* Pt2Sb3Te (space group P21, no. 4): r²SCAN+rVV10 total magnetic moment per formula unit 0.00 μB
* Bi6Sb3As (space group R3m): HSE06+D3 total magnetic moment per formula unit 0.00 μB
* Zr3GeO8 (space group I-42m): r²SCANh total magnetic moment per formula unit 0.00 μB
* Li3Mn8Al5 (space group Pm-3m, no. 221): r2SCAN meta-GGA total magnetic moment per formula unit 0.00 μB
* MoCo2B4 (space group Immm, no. 71): r2SCAN meta-GGA total magnetic moment per formula unit 0.00 μB
* Nb2Ni3Ga (space group P63/mmc, no. 194): r2SCAN meta-GGA total magnetic moment per formula unit 2.61 μB
* Cu2Cr3NbS8 (space group R-3m, no. 166): WC (remark: another spin order may be lower) total magnetic moment per formula unit 8.38 μB
* HfZrVTe6 (space group R3, no. 146): rVV10+SOC (remark: another spin order may be lower) total magnetic moment per formula unit 1.70 μB
* LiPaO3 (space group Cmcm, no. 63): r²SCAN+rVV10 total magnetic moment per formula unit 0.00 μB
* L10 MnIr (space group P4/mmm, no. 123): r2SCAN meta-GGA total magnetic moment per formula unit 0.00 μB
* Hf3FeIr2 (space group Cmmm, no. 65): r2SCAN meta-GGA total magnetic moment per formula unit 1.52 μB
* Co3V2O8 (space group Cmc21): r²SCAN+U total magnetic moment per formula unit 9.00 μB
* FeSiN2 (space group Pna21, no. 33): r2SCAN meta-GGA total magnetic moment per formula unit 0.00 μB
* GaAlBi2 (space group I-42d, no. 122): r²SCAN+rVV10 total magnetic moment per formula unit 0.00 μB
* α-mercury(I) molybdate (space group C2/c, no. 15): r²SCAN+rVV10 total magnetic moment per formula unit 0.00 μB
* CoCd3In8Sn4As16 (space group I-4m2): r²SCAN+rVV10 total magnetic moment per formula unit 0.00 μB